Computed values

## CePaC2 in R-3m, #166, (10-14)-oriented surface
r²SCAN results
remark: on (10−14), next to C, Ce and Pa
dissociative chemisorption energy of N2 with fragments on neighbouring sites at the r²SCAN level: -2.34 eV